Simulation summary

| crystal | symmetry | functional | result |
|---|---|---|---|
| Sr3Bi2F | Pnma | r2SCAN+rVV10 | unit cell volume 780.7 Å³; number of atoms in the cell 24 |
| cubic AgCl (silver monochloride) | F-43m | DFT-LDA | unit cell volume (Z = 4) 191.7 Å³ |
| tetragonal As2 In3 K1 Se2 | P-4m2 | PET-MAD-S 1.6 (machine-learned potential) | unit cell volume (Z = 1) 254.7 Å³; volume per atom 31.84 Å³ |
| orthorhombic Ge2 N4 Sn1 | Imma | PET-MAD-S 1.6 (machine-learned potential) | unit cell volume (Z = 4) 308.7 Å³ |
| CuAuSn | I4/mmm | MS0 | unit cell volume 209.6 Å³; number of formula units Z 4 |
| trigonal Cu6 S3 Se1 Te2 | P3m1 | GGA-PBE | unit cell volume 246.5 Å³; number of atoms in the cell 12 |
| B3 titanium(III) nitride | - | GFN1-xTB (tight binding) | unit cell volume 83.54 Å³; number of formula units Z 4; volume per atom 10.44 Å³ |
| triclinic Cs5 H3 Mo4 O16 | P1 | r²SCAN | unit cell volume (28 atoms) 592.8 Å³; volume per atom 21.17 Å³ |
| La7Co2Bi3 | Cmmm | r2SCAN+rVV10 | unit cell volume (24 atoms) 718.8 Å³; volume per atom 29.95 Å³ |
| monoclinic Ca2 Cu2 Zn1 | C2/c | r²SCAN | unit cell volume 412.4 Å³; number of atoms in the cell 20 |
| HfSe | P-6m2 | r²SCAN | unit cell volume 38.56 Å³; number of atoms in the cell 2 |
| orthorhombic Ca3 Cd1 Zn3 | Imm2 | HISS | unit cell volume 370.6 Å³; number of formula units Z 2; volume per atom 26.47 Å³ |
| tetragonal La1 Mg5 Sr4 | P4/mmm | r²SCAN | unit cell volume 358.4 Å³; number of atoms in the cell 10; volume per atom 35.84 Å³ |
| tetragonal Au1 K1 S2 | P4/mbm | GGA-PBEsol | unit cell volume (8 atoms) 193.7 Å³ |
| NaMgGa4 | P-6m2 | r²SCAN | unit cell volume 114.2 Å³; number of formula units Z 1 |
| ScNi2In | Immm | GGA-PBEsol | unit cell volume (Z = 2) 118.2 Å³ |
| monoclinic Be1 Cd2 Te3 | C2 | r2SCAN+rVV10 | unit cell volume (Z = 6) 1077 Å³ |
| rock salt indium mononitride | Fm-3m | DFT-LDA | unit cell volume (Z = 4) 97.19 Å³ |
| tetragonal Ca2 Ni3 P4 | P-4m2 | r²SCAN | unit cell volume (9 atoms) 137.8 Å³; volume per atom 15.31 Å³ |
| Sr2Sn3O8 | C2/m | GGA-PBEsol | unit cell volume (Z = 2) 386.7 Å³ |
| tetragonal O5 Ta1 V1 | I4mm | PET-OMAD-S (machine-learned potential) | unit cell volume 237.3 Å³; number of atoms in the cell 14; volume per atom 16.95 Å³ |
| cubic FeIn2S4 (iron diindium tetrasulfide) | Fd-3m | PET-OMat-S (machine-learned potential) | unit cell volume (56 atoms) 1215 Å³ |
| orthorhombic Ba2 Ga8 Ru3 | Cmmm | r²SCAN | unit cell volume (Z = 2) 562.6 Å³ |
| rhombohedral H2 Pt1 Sr1 | R-3m | PET-MAD-S 1.6 (machine-learned potential) | unit cell volume (hexagonal axes, 12 atoms) 195.2 Å³ |